{"compound": "CaZn5", "space_group": "P6/mmm", "system": "(21-30) surface", "method": "r²SCAN", "surface energy σ [J m-2]": 1.1}
{"compound": "AcBN2", "space_group": "P-1, No. 2", "method": "DD-r2SCANH with spin-orbit coupling", "bandgap difference (lowest direct − fundamental, DD-r2SCANH) [eV]": 0.15}
{"compound": "Pt8Mn", "space_group": "I4/mmm, No. 139", "system": "+2.25% shear strain between [100] and [001]", "method": "vdW-DF-cx", "electronic DOS in a window of about ±0.2 eV centered on the Fermi energy [states/eV per atom]": 1.234, "spin polarization around the Fermi energy [%]": 26.03, "largest local magnetic moment (spin contribution) [Bohr magnetons]": 3.745}
{"compound": "perovskite CuSeO3", "space_group": "Pnma, No. 62", "method": "r2SCAN+U+rVV10", "remark": "not an altermagnet", "maximum spin polarization of the current over all directions [%]": 0.00, "largest altermagnetic splitting between spin-up and spin-down bands [eV]": 0.00, "mean altermagnetic spin-splitting energy ⟨ΔE⟩ [eV]": 0.000}
{"compound": "Pt7Ge2Si2", "space_group": "P3m1, No. 156", "method": "PET-MAD-S 1.6 (machine-learned potential)", "mean atomic volume [A^3/atom]": 17}
{"compound": "Ga2HgSeTe3", "space_group": "P1, No. 1", "method": "PET-OMat-S (machine-learned potential)", "lowest ω_opt(Γ) (< 0 if imaginary) [cm⁻¹]": 39.44}
{"compound": "KRbSiSeS2", "space_group": "C2/m, No. 12", "method": "r2SCAN+rVV10", "E above hull [meV/atom]": 3, "cohesive energy (E_coh) [eV per atom]": 3.83, "density [g/cm^3]": 2.81}
{"compound": "Ga3Ca3SbSi2O14", "space_group": "P321, No. 150", "system": "conduction electrons", "method": "HSE06 with spin–orbit coupling", "Seebeck coefficient (1e+18 cm⁻³ doping, 300 K) [uV/K]": -391, "Seebeck coefficient (1e+19 cm⁻³ doping, 300 K) [uV/K]": -201, "Seebeck coefficient (1e+20 cm⁻³ doping, 300 K) [uV/K]": -63}
{"compound": "CsVO5P", "space_group": "P212121, No. 19", "method": "r2SCAN+U", "O 2p orbital occupancy per atom": 4.9, "oxygen 2p band centre (filled states only, valence band top at zero) [eV]": -3.96}
{"compound": "Pt2RuHf", "space_group": "P4/mmm, No. 123", "method": "r²SCAN", "ωp [eV]": 4.98, "rms Fermi velocity ⟨v_F²⟩^(1/2) [×10⁵ m/s]": 5.07, "ρλ [×10⁻¹⁶ Ω m²]": 10.7, "minimum plasma frequency [eV]": 4.62, "ħω_p (max) [eV]": 5.63, "ρλ product along the best axis [×10⁻¹⁶ Ω m²]": 8.52}
{"compound": "RuGdO4", "space_group": "P-1, No. 2", "method": "r²SCAN", "E_form [eV per atom]": -2.2}
{"compound": "Zn3Cu12Si", "space_group": "P4/mmm, No. 123", "method": "r²SCAN", "electric field gradient (EFG) Vzz at silicon nuclei [×10²¹ V/m²]": 0.08, "EFG asymmetry parameter η at the Si site": 0.00}
{"compound": "scheelite-type VHoO4", "system": "at 300 K", "method": "r²SCAN", "phonon thermal conductivity [W/m-K]": 6.7, "kL (no isotope scattering) [W/m-K]": 6.7, "phonon thermal conductivity κph in grains of size 100 nm [W/m-K]": 4.5, "lattice thermal diffusivity (D_lat) [mm²/s]": 2.5, "volumetric heat capacity at constant volume [MJ/(m³ K)]": 2.64, "anharmonic phonon linewidth as a percentage of phonon frequency (weighted by heat capacity)": 1.7}
{"compound": "CrHfN", "space_group": "P4/nmm, No. 129", "system": "+2% uniaxial strain along [001]", "method": "r²SCAN", "average Poisson strain [%]": -0.371}
{"compound": "SnSrLi2Se4", "space_group": "I-42m, No. 121", "system": "(1 0 0) surface, 10.5 Å film", "method": "PBEsol+D3(BJ)", "surface electron affinity [eV]": 4.0}
{"compound": "CuMoZrHf", "space_group": "P4mm, No. 99", "method": "PBEsol", "electronic DOS in a window of about ±0.2 eV centered on the Fermi energy [states/eV per atom]": 0.863, "mean carrier speed at the Fermi energy [10⁵ m/s]": 3.822, "GH [GPa]": 49.69, "VRH Young's modulus [GPa]": 133.6, "second-order elastic constant C11 [GPa]": 228.7, "second-order elastic constant C12 [GPa]": 126.6}